Calculated properties

crystal; space group; method; result
CsPbBF4Cl2; P-4m2; r²SCAN with spin–orbit coupling; "SOC-induced valence-band spin splitting 0.00 meV; SOC-induced conduction-band spin splitting 1700 meV"
C16H14BaO8; C2/c; r²SCAN with spin–orbit coupling; "SOC-induced valence-band spin splitting 0.00 meV; spin-splitting parameter α of the valence band 0.00 eV Å; SOC-induced conduction-band spin splitting 0.00 meV; spin-splitting parameter α of the conduction band 0.00 eV Å"